r2SCAN+rVV10 gives La₆Sb₃P₂Se (C2/m) a wavelength of the dip in reflectivity of 570 nm and a reflectivity at the dip of 30 %. r²SCAN predicts that Ti₂Pt₈Ge (Immm) has a wavelength of the dip in reflectivity of 630 nm and a reflectivity at the dip of 57 %.